AM05+SOC predicts that CsCl-type NiAl has a unit cell volume of 23.45 Å³ and a number of formula units Z of 1.
PBEsol predicts that hexagonal Zr₂PbP [P6₃/mmc] has a unit cell volume (Z = 2) of 169.0 Å³.
PBEsol predicts that rhombohedral LiBiSSe [R3m] has a unit-cell volume (hexagonal axes, 12 atoms) of 265.1 Å³.
PET-OMat-S (machine-learned potential) gives V4GaSnC2 [P-6m2] a cell volume V (8 atoms) of 102.3 Å³ and a volume per atom of 12.79 Å³.